{"formula": "intermetallic Ti4WMn5", "sg": "P4/mmm", "xc": "DFT (r2SCAN)", "remark": "doubtful", "lowest q = 0 optical phonon frequency ν_opt (minus sign if imaginary) [cm⁻¹]": 58.86}
{"formula": "NiCu2", "sg": "I4/mmm", "case": "-2.4% uniaxial strain along [110]", "xc": "AM05", "lowest q = 0 optical phonon frequency ν_opt (minus sign if imaginary) [cm⁻¹]": 159.3}
{"formula": "fluorite-type Sn2Pt", "xc": "optB86b-vdW", "lowest q = 0 optical phonon frequency ν_opt (minus sign if imaginary) [cm⁻¹]": 126.7}
{"formula": "iron aluminum silicide (Fe3Al2Si)", "sg": "P-3m1", "xc": "DFT (r2SCAN)", "lowest q = 0 optical phonon frequency ν_opt (minus sign if imaginary) [cm⁻¹]": 197.5}
{"formula": "In2ZnSiN4", "sg": "I-42m", "xc": "MACE-MPA-0+D3(BJ) (machine-learned potential)", "lowest q = 0 optical phonon frequency ν_opt (minus sign if imaginary) [cm⁻¹]": 133.7}
{"formula": "C4Se6", "sg": "P2_1/c", "xc": "rVV10", "lowest q = 0 optical phonon frequency ν_opt (minus sign if imaginary) [cm⁻¹]": 36.91}
{"formula": "intermetallic RhPt2Al2", "sg": "P-3m1", "xc": "hybrid DFT (HSE06)", "lowest q = 0 optical phonon frequency ν_opt (minus sign if imaginary) [cm⁻¹]": 119.0}
{"formula": "cesium cadmium sulfide (Cs2CdS2)", "sg": "Ibam", "case": "+0.8% biaxial strain in the (010) plane", "xc": "DFT (r2SCAN)", "lowest q = 0 optical phonon frequency ν_opt (minus sign if imaginary) [cm⁻¹]": 39.74, "one-third of the trace of the high-frequency dielectric tensor": 3.747, "orientationally averaged refractive index in the long-wavelength limit": 1.936}
{"formula": "HfNiCuIn", "sg": "F-43m", "case": "-3% biaxial strain in the (001) plane", "xc": "DFT (PBEsol)", "lowest q = 0 optical phonon frequency ν_opt (minus sign if imaginary) [cm⁻¹]": 135.3}
{"formula": "indium oxide (In2O3)", "sg": "Pbcn", "case": "+0.75% uniaxial strain along [010]", "xc": "DFT (PBEsol)", "lowest q = 0 optical phonon frequency ν_opt (minus sign if imaginary) [cm⁻¹]": 92.65}
{"formula": "intermetallic LuCo4Au", "sg": "F-43m", "xc": "DFT (r2SCAN)", "lowest q = 0 optical phonon frequency ν_opt (minus sign if imaginary) [cm⁻¹]": 90.71}
{"formula": "intermetallic Ag2Au", "sg": "I4/mmm", "case": "+1% biaxial strain in the (001) plane", "xc": "DFT (PBEsol)", "lowest q = 0 optical phonon frequency ν_opt (minus sign if imaginary) [cm⁻¹]": 88.02}